According to r2SCAN+rVV10 with HSE06 band edges, a vanadium-for-Na substitution in antifluorite Na2Se (Fm-3m, No. 225) (at the chemical potential limit most favorable to the defect) has a defect formation energy at the valence band maximum (q = +3) of -1.19 eV, a defect formation energy at the valence band maximum (q = +2) of -1.69 eV, a defect formation energy at the valence band maximum (q = +1) of -0.57 eV and a defect formation energy at the valence band maximum (q = 0) of 2.24 eV.
At the r2SCAN with HSE06 band edges level, a Sn vacancy in olivine-type Mg2SnS4 (at the chemical potential limit most favorable to the defect) (remark: further charges may be stable) shows a defect formation energy at the valence band maximum (q = -4) of 12.47 eV.